Simulation summary

- Pt3CrY2Ge4 (P-4m2, no. 115): r2SCAN volume of the conventional unit cell 182.8 Å³, number of atoms in the cell 10
- TiRuNiSi3 (R3m): r2SCAN volume of the conventional unit cell (hexagonal axes, 18 atoms) 263.7 Å³, volume per atom 14.65 Å³
- Zn5S3Te2 (C2, no. 5): PBEsol cell volume V (20 atoms) 446.7 Å³
- GaCuCaSr (Amm2, no. 38): LDA volume of the unit cell (Z = 2) 201.5 Å³
- Hg2CdSTe2 (Cmc21, no. 36): Stillinger-Weber (force field) volume of the conventional unit cell 732.7 Å³, number of formula units Z 4, volume per atom 30.53 Å³
- Mn7SbO8(AsO4) (Imma): r2SCAN+U unit-cell volume 1026 Å³, number of atoms in the cell 84
- Ga2TeS (P-3m1, no. 164): HSE06+D3 unit cell volume 421.5 Å³, number of atoms in the cell 16, volume per atom 26.34 Å³
- MoFeO4 (P2/c, no. 13): r2SCAN+U unit-cell volume 133.3 Å³, number of formula units Z 2, volume per atom 11.11 Å³